DFT results

compound, space group, functional, result
In2 Rh1, #225, MACE-MPA-0 (machine-learned potential), unit cell volume (12 atoms) 260.6 Å³
Ga2 I4 Rb1 Tl1, #10, r²SCAN+rVV10, conventional cell volume 317.9 Å³; number of formula units Z 1
Sc2N, I41/amd, MACE-MPA-0 (machine-learned potential), volume of the conventional unit cell 190.0 Å³; number of formula units Z 4
Au1 In3 Na1 Pb1, #63, r²SCAN, unit cell volume 615.1 Å³; number of atoms in the cell 24